Simulation summary

Y2IrSi (Amm2) by TASK => calculated bandgap energy 0.00 eV
ordered W₀.₅Mo₀.₅Se₀.₂₅S₁.₇₅ (P1, no. 1) by r2SCAN+D3(BJ) => cell volume per atom 18.3 Å³ per atom
Cu₃LiMnO₆Te (C2, no. 5) by r2SCAN+U => bulk modulus 97 GPa
NiS₃SnZr (Cmcm, no. 63) by HSE06 hybrid DFT => calculated bandgap energy 0.31 eV